- Ba2TaN3 (C2/c), at 600 K: DFT-r2SCAN lattice thermal conductivity within one 100 nm grain (a) 1.3 W/(m K), lattice thermal conductivity within one 100 nm grain (b) 0.85 W/(m K), lattice thermal conductivity within one 100 nm grain (c) 0.93 W/(m K)
- Hg2WO4 (C2/c, #15), 300 K: r²SCAN+rVV10 lattice thermal conductivity within one 100 nm grain (a) 1.7 W/(m K), lattice thermal conductivity within one 100 nm grain (b) 0.79 W/(m K), lattice thermal conductivity within one 100 nm grain (c) 2.1 W/(m K)
- Ho2O2S (P-3m1, #164), 300 K: DFT-r2SCAN lattice thermal conductivity within one 100 nm grain (a) 11 W/(m K), lattice thermal conductivity within one 100 nm grain (b) 11 W/(m K), lattice thermal conductivity within one 100 nm grain (c) 5.1 W/(m K)
- Cs2Cr2USe6 (C2/m, #12), 600 K: r²SCAN+rVV10 lattice thermal conductivity within one 100 nm grain (a) 0.75 W/(m K), lattice thermal conductivity within one 100 nm grain (b) 0.73 W/(m K), lattice thermal conductivity within one 100 nm grain (c) 0.39 W/(m K)
- La3ONSe2 (C2/m, #12), 600 K: DFT-r2SCAN lattice thermal conductivity within one 100 nm grain (a) 1.0 W/(m K), lattice thermal conductivity within one 100 nm grain (b) 1.6 W/(m K), lattice thermal conductivity within one 100 nm grain (c) 0.75 W/(m K)
- gamma0-Li2ZnSiO4, 300 K: DFT-r2SCAN lattice thermal conductivity within one 100 nm grain (a) 5.5 W/(m K), lattice thermal conductivity within one 100 nm grain (b) 4.7 W/(m K), lattice thermal conductivity within one 100 nm grain (c) 5.3 W/(m K)
- LiDyP4O12 (C2/c, #15), 300 K: DFT-r2SCAN lattice thermal conductivity within one 100 nm grain (a) 2.2 W/(m K), lattice thermal conductivity within one 100 nm grain (b) 2.3 W/(m K), lattice thermal conductivity within one 100 nm grain (c) 1.9 W/(m K)
- LiHoP4O12 (C2/c), at 300 K: DFT-r2SCAN lattice thermal conductivity within one 100 nm grain (a) 2.2 W/(m K), lattice thermal conductivity within one 100 nm grain (b) 2.2 W/(m K), lattice thermal conductivity within one 100 nm grain (c) 1.9 W/(m K)
- Li2NiW2O8 (P-1), at 600 K: r²SCAN+U lattice thermal conductivity within one 100 nm grain (a) 2.6 W/(m K), lattice thermal conductivity within one 100 nm grain (b) 2.4 W/(m K), lattice thermal conductivity within one 100 nm grain (c) 2.4 W/(m K)
- NaCu2O2 (Pnma, #62), 300 K: DFT-r2SCAN lattice thermal conductivity within one 100 nm grain (a) 4.6 W/(m K), lattice thermal conductivity within one 100 nm grain (b) 12 W/(m K), lattice thermal conductivity within one 100 nm grain (c) 1.6 W/(m K)
- SrUP2S8 (P4_2/mbc, #135), 300 K: r²SCAN+rVV10 lattice thermal conductivity within one 100 nm grain (a) 0.78 W/(m K), lattice thermal conductivity within one 100 nm grain (b) 0.78 W/(m K), lattice thermal conductivity within one 100 nm grain (c) 1.4 W/(m K)
- YbOBr (P4/nmm), at 600 K: r²SCAN+rVV10 lattice thermal conductivity within one 100 nm grain (a) 3.6 W/(m K), lattice thermal conductivity within one 100 nm grain (b) 3.6 W/(m K), lattice thermal conductivity within one 100 nm grain (c) 0.27 W/(m K)